Simulation summary

compound, space group, case, experiment, functional, remark, result
GeSbSe glass (atomic ratio Ge:Sb:Se = 9:16:75), -, -, -, r2SCAN+rVV10, a learned potential made the glass, phonon entropy at 300 K 5.23 k_B per atom; zero-point energy (ZPE) 24.5 meV atom⁻¹
Co2ZnGe2, P-3m1, -, -, PBEsol+DMFT, -, electronic specific heat coefficient 10.250 mJ/(mol K²)
O12 P3 Ti2 Tl1, R-3c, -, -, DFT-r2SCAN, -, C_V at 50 K 56 J/(mol K); C_V at 100 K 126 J/(mol K); C_V at 200 K 232 J/(mol K); C_V at 298 K 297 J/(mol K); C_V at 600 K 389 J/(mol K); C_V at 1000 K 425 J/(mol K)
Ca1 Ga1 Mg1, Pnma, -, -, DFT-r2SCAN, -, energy above the convex hull 0.0 meV atom⁻¹; cohesive energy per atom 2.60 eV per atom; D(E_F) 0.64 per eV per atom; γ_band 4.56 mJ/(mol K²); ρ_calc 3.05 g/cm3
Ta2MoOs, Fm-3m, -, -, PBEsol+DMFT, -, electronic specific heat coefficient 3.028 mJ/(mol K²)
Nb2MnB2, P4/mbm, -, -, DFT-r2SCAN, -, energy above the convex hull 45 meV atom⁻¹; cohesive energy per atom 6.33 eV per atom; D(E_F) 0.60 per eV per atom; γ_band 7.05 mJ/(mol K²); ρ_calc 7.57 g/cm3
Mg2InSbN4, Pmn21, -, -, DFT-r2SCAN, -, S_vib(50 K) 8.0 J/(mol K); S_vib(100 K) 32.0 J/(mol K); S_vib(200 K) 88.0 J/(mol K); S_vib(298 K) 140.0 J/(mol K); S_vib(600 K) 256.8 J/(mol K); S_vib(1000 K) 352.8 J/(mol K)
Ni6SiS2, I4mm, "(100) surface, 3.5 Å film", -, PBEsol+DMFT, -, electronic specific heat coefficient 42.318 mJ/(mol K²)
Ba2 Pt1, Fm-3m, -, -, DFT-r2SCAN, -, energy above the convex hull 36 meV atom⁻¹; cohesive energy per atom 3.94 eV per atom; D(E_F) 0.57 per eV per atom; γ_band 4.02 mJ/(mol K²); ρ_calc 6.94 g/cm3; heat of formation with spin-orbit effects included -0.647 eV per atom
Mn1 Rh6 Sc5, Immm, -, -, DFT-r2SCAN, -, energy above the convex hull 3 meV atom⁻¹; cohesive energy per atom 5.65 eV per atom; D(E_F) 0.23 per eV per atom; γ_band 6.5 mJ/(mol K²); ρ_calc 7.71 g/cm3
PdSi, P213, -, PdSi (Pnma): linear thermal expansion coefficient 16 10⁻⁶/K, DFT-PBEsol, -, lowest zone-center optical phonon frequency (negative if imaginary) 68.82 cm-1; average linear CTE at 300 K 13.60 ppm/°C; average Grüneisen parameter at 300 K 2.538; heat capacity at constant pressure (300 K) 48.58 J/(mol K); entropy S at T = 298.15 K 68.48 J/(mol K)
(1 1 0)-oriented Mg1 Ni2 Ta1 surface, P4/mmm, thickness t = 4.3 Å, -, PBEsol+DMFT, -, electronic specific heat coefficient 7.412 mJ/(mol K²)